When the titanium tin nitride Ti3SnN2 [No. 194] is calculated with r2SCAN, the bare intraband plasma frequency ħω_p is 3.73 eV, the minimum principal-axis bare plasma energy ħω_p,min is 3.64 eV, the lowest plasmon frequency is 15.05 eV, the −Re(ε)/Im(ε) at a wavelength of 633 nm is 0.37, the opaque-surface solar absorptance α_sol is 36 % and the VLT (10 nm film) is 24 %.

When the Sr-Pd-Cu compound SrPd2Cu3 [No. 191] is calculated with r2SCAN, the bare intraband plasma frequency ħω_p is 5.13 eV, the −Re(ε)/Im(ε) at a wavelength of 633 nm is 0.43, the opaque-surface solar absorptance α_sol is 40 %, the VLT (10 nm film) is 36 %, the spectral width of the hyperbolic regime is 0.00 eV and the interband ε2 averaged over 800–2500 nm is 25.

We ran r2SCAN on La3Ir2Pd2Ge4 [Immm] and found that its bare intraband plasma frequency ħω_p is 2.78 eV, its minimum principal-axis bare plasma energy ħω_p,min is 2.29 eV, its lowest plasmon frequency is 13.12 eV, its opaque-surface solar absorptance α_sol is 51 %, its VLT (10 nm film) is 35 % and its spectral width of the hyperbolic regime is 0.00 eV.

We ran r2SCAN on the hafnium zirconium arsenide HfZr2As3 [No. 71] and found that its bare intraband plasma frequency ħω_p is 5.64 eV, its minimum principal-axis bare plasma energy ħω_p,min is 5.06 eV, its lowest plasmon frequency is 18.92 eV, its opaque-surface solar absorptance α_sol is 44 %, its VLT (10 nm film) is 39 % and its spectral width of the hyperbolic regime is 0.00 eV.

We ran r2SCAN on the Sr-Rh-Bi compound SrRh6Bi4 [No. 187] and found that its bare intraband plasma frequency ħω_p is 2.81 eV, its minimum principal-axis bare plasma energy ħω_p,min is 2.69 eV, its lowest plasmon frequency is 14.80 eV, its opaque-surface solar absorptance α_sol is 46 %, its VLT (10 nm film) is 23 % and its spectral width of the hyperbolic regime is 0.00 eV.

We ran r²SCAN+rVV10 on La3Sb2S [No. 71] and found that its bare intraband plasma frequency ħω_p is 3.37 eV, its minimum principal-axis bare plasma energy ħω_p,min is 3.22 eV, its lowest plasmon frequency is 1.04 eV, its transparency bandwidth above the plasmon resonance is 0.18 eV, its opaque-surface solar absorptance α_sol is 64 % and its VLT (10 nm film) is 46 %.

When the Ta-V-Ga compound Ta2VGa2 [No. 127] is calculated with r2SCAN, the bare intraband plasma frequency ħω_p is 3.49 eV, the minimum principal-axis bare plasma energy ħω_p,min is 3.22 eV, the lowest plasmon frequency is 19.48 eV, the opaque-surface solar absorptance α_sol is 46 %, the VLT (10 nm film) is 24 % and the spectral width of the hyperbolic regime is 0.00 eV.

When Ni2Ge [P63/mmc] is calculated with r2SCAN, the bare intraband plasma frequency ħω_p is 5.40 eV, the minimum principal-axis bare plasma energy ħω_p,min is 4.33 eV, the lowest plasmon frequency is 19.93 eV, the −Re(ε)/Im(ε) at a wavelength of 633 nm is 0.08, the opaque-surface solar absorptance α_sol is 43 % and the VLT (10 nm film) is 34 %.